First-principles data

1. Zr2Mo3Co (space group R-3m): r²SCAN mean Bader charge (Zr) 1.41 e, mean Bader charge (Mo) -0.65 e, mean Bader charge (Co) -0.86 e
2. La5Si3O13 (space group P6_3/m), (10-10)-oriented surface, terminated by half a layer of O over La: r²SCAN outer atoms move out from slab middle (O) -0.41 Å